First-principles data

[r2SCAN meta-GGA] Sr3Ge4O12 (Im-3m): unit cell volume (Z = 2) = 432.8 Å³